First-principles data

[r²SCAN+U] Na3CrCO7P (P21/m, monoclinic): EFG Vzz (P) = -1.14 ×10²¹ V/m², quadrupole asymmetry parameter for phosphorus = 0.24